Compound	Symmetry	Theory	Result
Ta3W5	Pmmm	r²SCAN	unit cell volume 132.8 Å³; number of formula units Z 1
TaSnSe4	C2/m	rVV10	unit cell volume (12 atoms) 309.7 Å³